Computed values

Q: What does the study of a defect (r²SCAN, along one configuration coordinate) give for Ge on the Nb site (Ge_Nb) in layered perovskite calcium pyroniobate (P2₁)?
A: The full width at half height of the defect luminescence band at room temperature is 0.75 eV and the defect Huang-Rhys factor S is 28.2.